{"compound": "SrAgF4", "space_group": "I4/mcm", "system": "at 300 K", "method": "r²SCAN", "cubic anharmonic force as a percentage of the harmonic force at classical thermal displacements": 24, "4ph percentage of the scattering rate of heat-carrying modes": 16, "tunnelling contribution as a percentage of thermal conductivity": 8}
{"compound": "BaY2Te4", "space_group": "Cmcm", "system": "at 300 K", "method": "r²SCAN+rVV10", "cubic anharmonic force as a percentage of the harmonic force at classical thermal displacements": 20, "4ph percentage of the scattering rate of heat-carrying modes": 19, "tunnelling contribution as a percentage of thermal conductivity": 11}
{"compound": "Sr2PdHfO6", "space_group": "P2_1/c", "system": "at 300 K", "method": "r²SCAN", "cubic anharmonic force as a percentage of the harmonic force at classical thermal displacements": 15, "4ph percentage of the scattering rate of heat-carrying modes": 9, "tunnelling contribution as a percentage of thermal conductivity": 13}
{"compound": "CrON", "space_group": "C2/m", "system": "at 300 K", "method": "r²SCAN", "cubic anharmonic force as a percentage of the harmonic force at classical thermal displacements": 13, "4ph percentage of the scattering rate of heat-carrying modes": 2, "tunnelling contribution as a percentage of thermal conductivity": 1}
{"compound": "La4N2S3", "space_group": "C2/m", "system": "at 300 K", "method": "r²SCAN+rVV10", "cubic anharmonic force as a percentage of the harmonic force at classical thermal displacements": 15, "4ph percentage of the scattering rate of heat-carrying modes": 7, "tunnelling contribution as a percentage of thermal conductivity": 2}
{"compound": "SrBi2Al2O7", "space_group": "R32", "system": "at 300 K", "method": "r²SCAN", "cubic anharmonic force as a percentage of the harmonic force at classical thermal displacements": 16}
{"compound": "Sb3O4Cl", "space_group": "P2/c", "system": "at 300 K", "method": "r²SCAN", "cubic anharmonic force as a percentage of the harmonic force at classical thermal displacements": 16, "4ph percentage of the scattering rate of heat-carrying modes": 16, "tunnelling contribution as a percentage of thermal conductivity": 25}
{"compound": "gamma2-Mn5Al8", "space_group": "R3m", "system": "at 300 K", "method": "r²SCAN", "cubic anharmonic force as a percentage of the harmonic force at classical thermal displacements": 16, "4ph percentage of the scattering rate of heat-carrying modes": 7, "tunnelling contribution as a percentage of thermal conductivity": 20}
{"compound": "PrYbSe3", "space_group": "Cmcm", "system": "at 300 K", "method": "r²SCAN+rVV10", "cubic anharmonic force as a percentage of the harmonic force at classical thermal displacements": 19, "4ph percentage of the scattering rate of heat-carrying modes": 13, "tunnelling contribution as a percentage of thermal conductivity": 5}
{"compound": "Zn3Ti2O7", "space_group": "Cmc2_1", "system": "at 300 K", "method": "r²SCAN", "cubic anharmonic force as a percentage of the harmonic force at classical thermal displacements": 16, "4ph percentage of the scattering rate of heat-carrying modes": 11, "tunnelling contribution as a percentage of thermal conductivity": 33}
{"compound": "AgInGeS4", "space_group": "I-4", "system": "at 300 K", "method": "r²SCAN+rVV10", "cubic anharmonic force as a percentage of the harmonic force at classical thermal displacements": 19, "4ph percentage of the scattering rate of heat-carrying modes": 24, "tunnelling contribution as a percentage of thermal conductivity": 4}
{"compound": "Ca6Co(CN2)2N3", "space_group": "P2_12_12", "system": "at 600 K", "method": "r²SCAN", "cubic anharmonic force as a percentage of the harmonic force at classical thermal displacements": 25, "tunnelling contribution as a percentage of thermal conductivity": 40}
{"compound": "Na2ZrSe3", "space_group": "C2/m", "system": "at 300 K", "method": "r²SCAN", "cubic anharmonic force as a percentage of the harmonic force at classical thermal displacements": 21, "4ph percentage of the scattering rate of heat-carrying modes": 11, "tunnelling contribution as a percentage of thermal conductivity": 16}
{"compound": "IrPS", "space_group": "P2_13", "system": "at 600 K", "method": "r²SCAN", "cubic anharmonic force as a percentage of the harmonic force at classical thermal displacements": 13, "4ph percentage of the scattering rate of heat-carrying modes": 4, "tunnelling contribution as a percentage of thermal conductivity": 0.00}
{"compound": "Hf5Ge4", "space_group": "Pnma", "system": "at 300 K", "method": "r²SCAN", "cubic anharmonic force as a percentage of the harmonic force at classical thermal displacements": 13, "4ph percentage of the scattering rate of heat-carrying modes": 3, "tunnelling contribution as a percentage of thermal conductivity": 5}
{"compound": "Ba2Cu2NiF12", "space_group": "P-1", "system": "at 300 K", "method": "r²SCAN+U", "cubic anharmonic force as a percentage of the harmonic force at classical thermal displacements": 20, "4ph percentage of the scattering rate of heat-carrying modes": 10, "tunnelling contribution as a percentage of thermal conductivity": 16}
{"compound": "BeGeAsP", "space_group": "I212121", "system": "at 600 K", "method": "r²SCAN", "cubic anharmonic force as a percentage of the harmonic force at classical thermal displacements": 21, "4ph percentage of the scattering rate of heat-carrying modes": 12, "tunnelling contribution as a percentage of thermal conductivity": 0.00}
{"compound": "LaYO3", "space_group": "Ibca", "system": "at 600 K", "method": "r²SCAN", "cubic anharmonic force as a percentage of the harmonic force at classical thermal displacements": 21, "4ph percentage of the scattering rate of heat-carrying modes": 6, "tunnelling contribution as a percentage of thermal conductivity": 22}
{"compound": "BaCrS2", "space_group": "P4/nmm", "system": "at 300 K", "method": "r²SCAN", "cubic anharmonic force as a percentage of the harmonic force at classical thermal displacements": 22, "4ph percentage of the scattering rate of heat-carrying modes": 13, "tunnelling contribution as a percentage of thermal conductivity": 4}
{"compound": "Cu2Al2Te3Se", "space_group": "C2", "system": "at 300 K", "method": "r²SCAN+rVV10", "cubic anharmonic force as a percentage of the harmonic force at classical thermal displacements": 20, "4ph percentage of the scattering rate of heat-carrying modes": 15, "tunnelling contribution as a percentage of thermal conductivity": 1}
{"compound": "Ca2PdO4", "space_group": "Pbam", "system": "at 300 K", "method": "r²SCAN", "cubic anharmonic force as a percentage of the harmonic force at classical thermal displacements": 15, "4ph percentage of the scattering rate of heat-carrying modes": 6, "tunnelling contribution as a percentage of thermal conductivity": 2}
{"compound": "WMoTe4", "space_group": "P-6m2", "system": "at 300 K", "method": "r²SCAN+rVV10", "cubic anharmonic force as a percentage of the harmonic force at classical thermal displacements": 14, "4ph percentage of the scattering rate of heat-carrying modes": 4, "tunnelling contribution as a percentage of thermal conductivity": 0.00}
{"compound": "Sr2CaS3", "space_group": "Immm", "system": "at 600 K", "method": "r²SCAN+rVV10", "cubic anharmonic force as a percentage of the harmonic force at classical thermal displacements": 23, "4ph percentage of the scattering rate of heat-carrying modes": 13, "tunnelling contribution as a percentage of thermal conductivity": 4}
{"compound": "YWN3", "space_group": "R3c", "system": "at 600 K", "method": "r²SCAN", "cubic anharmonic force as a percentage of the harmonic force at classical thermal displacements": 20, "4ph percentage of the scattering rate of heat-carrying modes": 8, "tunnelling contribution as a percentage of thermal conductivity": 17}